{"compound": "Mo6As5P", "space_group": "P-62m, no. 189", "method": "r²SCAN", "unit-cell volume [Å³]": 190.3, "number of atoms in the cell": 12}
{"compound": "HfAu4Hg", "space_group": "C2/m, no. 12", "method": "r²SCAN", "remark": "doubtful: it relaxed to a cell whose proportions differ from the given one's by over 8%", "unit-cell volume [Å³]": 227.2, "number of formula units Z": 2}
{"compound": "W5Ge2B", "space_group": "I4/mcm", "method": "r²SCAN", "unit-cell volume (Z = 4) [Å³]": 449.6, "volume per atom [Å³]": 14.05}
{"compound": "BaCaHfTiO6", "space_group": "F-43m, no. 216", "method": "MACE-MPA-0+D3(BJ) (machine-learned potential)", "unit-cell volume [Å³]": 525.6, "number of atoms in the cell": 40, "volume per atom [Å³]": 13.14}
{"compound": "TaPt5", "space_group": "C2/m, no. 12", "method": "r²SCAN", "unit-cell volume (Z = 2) [Å³]": 186.2}
{"compound": "PbMgSSe", "space_group": "R3m, no. 160", "method": "PET-MAD-S 1.6 (machine-learned potential)", "unit-cell volume (hexagonal axes) [Å³]": 332.8, "number of formula units Z": 3, "volume per atom [Å³]": 27.73}
{"compound": "zircon-type lutetium orthovanadate", "space_group": "I41/amd, no. 141", "method": "PET-OMAD-S (machine-learned potential)", "unit-cell volume (Z = 4) [Å³]": 309.1, "volume per atom [Å³]": 12.88}
{"compound": "KAcSeTe", "space_group": "R3m, no. 160", "method": "BEEF-vdW", "unit-cell volume (hexagonal axes, Z = 3) [Å³]": 468.9, "volume per atom [Å³]": 39.08}
{"compound": "NiCu2O4", "space_group": "I41/a, no. 88", "method": "PET-OMAD-S (machine-learned potential)", "unit-cell volume [Å³]": 265.6, "number of atoms in the cell": 28}
{"compound": "SiGeS2Se2", "space_group": "P1, no. 1", "method": "LDA", "unit-cell volume [Å³]": 138.6, "number of atoms in the cell": 6}
{"compound": "Ni6CoMn8O23F", "space_group": "P1, no. 1", "method": "r²SCAN", "unit-cell volume (39 atoms) [Å³]": 359.6}
{"compound": "Hf6FeZn5", "space_group": "Immm, no. 71", "method": "r²SCAN", "unit-cell volume (24 atoms) [Å³]": 417.8}
{"compound": "Cs2NaInF6", "space_group": "Fm-3m, no. 225", "method": "PET-OMat-S (machine-learned potential)", "unit-cell volume (40 atoms) [Å³]": 744.7}
{"compound": "CoPtPd2Si4", "space_group": "Pm, no. 6", "method": "LDA", "unit-cell volume (8 atoms) [Å³]": 108.3}
{"compound": "NbRh5Pt6", "space_group": "Immm, no. 71", "method": "r²SCAN", "unit-cell volume (24 atoms) [Å³]": 354.5}
{"compound": "BaZnAl3", "space_group": "I-4m2", "method": "HSE06", "unit-cell volume (Z = 2) [Å³]": 231.7, "volume per atom [Å³]": 23.17}
{"compound": "CaAu2", "space_group": "I4/mmm, no. 139", "method": "PBEsol", "unit-cell volume (12 atoms) [Å³]": 260.5}
{"compound": "CdCl2 (cadmium chloride)", "space_group": "R-3m, no. 166", "method": "PET-OMat-S+D3(BJ) (machine-learned potential)", "unit-cell volume (hexagonal axes, 9 atoms) [Å³]": 227.0}
{"compound": "Ti3Cu2O", "space_group": "P4132", "method": "r²SCAN", "unit-cell volume [Å³]": 301.4, "number of atoms in the cell": 24}
{"compound": "RhCuGe", "space_group": "Pnma, no. 62", "method": "r²SCAN", "unit-cell volume (Z = 4) [Å³]": 159.8}
{"compound": "Pd3Pt2Au4", "space_group": "C2/m, no. 12", "method": "r²SCAN", "unit-cell volume (18 atoms) [Å³]": 289.8}
{"compound": "AgThCuS3", "space_group": "Cmcm", "method": "r²SCAN", "unit-cell volume [Å³]": 510.5, "number of atoms in the cell": 24, "volume per atom [Å³]": 21.27}
{"compound": "Ru2Nb2C3", "space_group": "C2/m", "method": "r²SCAN", "unit-cell volume [Å³]": 166.9, "number of atoms in the cell": 14}
{"compound": "SrZrPt4", "space_group": "F-43m, no. 216", "method": "PBEsol", "unit-cell volume [Å³]": 436.1, "number of formula units Z": 4}